C<sub>16</sub>H<sub>14</sub>O<sub>4</sub>S<sub>2</sub> (#2)
functional: r2SCAN+SOC
r2SCAN gap with the coupling: 3.07 eV

AgCs<sub>5</sub>Br<sub>4</sub> (#139)
functional: r2SCAN+SOC
r2SCAN gap with the coupling: 1.76 eV

MoBiAgO<sub>5</sub> (#15)
functional: r2SCAN+SOC
r2SCAN gap with the coupling: 0.83 eV

CsRb2Ag3Sb2 (R-3m)
functional: r2SCAN+SOC
r2SCAN gap with the coupling: 1.39 eV

AuCuK<sub>4</sub>Sb<sub>2</sub> (#12)
functional: r2SCAN+SOC
r2SCAN gap with the coupling: 1.21 eV

Ra2LuPaO6 (Fm-3m)
functional: r2SCAN+SOC
r2SCAN gap with the coupling: 3.31 eV

Sn<sub>3</sub>F<sub>8</sub> (#14)
functional: r2SCAN+SOC
r2SCAN gap with the coupling: 3.78 eV

Ruddlesden–Popper Cd<sub>2</sub>K<sub>3</sub>F<sub>7</sub> (#139)
functional: r2SCAN+SOC
r2SCAN gap with the coupling: 4.27 eV

HfTlNaF<sub>6</sub> (#163)
functional: r2SCAN+SOC
r2SCAN gap with the coupling: 5.65 eV

RbCs<sub>3</sub>OCl<sub>2</sub> (#71)
functional: r2SCAN+SOC
r2SCAN gap with the coupling: 0.92 eV

Nb<sub>2</sub>Mg<sub>2</sub>O<sub>7</sub> (#12)
functional: r2SCAN+SOC
r2SCAN gap with the coupling: 3.90 eV

ordered Cs<sub>0.5</sub>Rb<sub>0.5</sub>TlF<sub>2</sub> (#10)
functional: r2SCAN+SOC
r2SCAN gap with the coupling: 3.55 eV

Sn<sub>2</sub>ZrF<sub>8</sub> (#12)
functional: r2SCAN+SOC
r2SCAN gap with the coupling: 4.12 eV

In<sub>2</sub>MgBa<sub>2</sub>As<sub>4</sub> (#12)
functional: r2SCAN+SOC
r2SCAN gap with the coupling: 0.36 eV

ordered K<sub>1.5</sub>Na<sub>0.5</sub>CuP (#6)
functional: r2SCAN+SOC
r2SCAN gap with the coupling: 1.16 eV

OsRuTiSi (#216)
functional: r2SCAN+SOC
r2SCAN gap with the coupling: 0.00 eV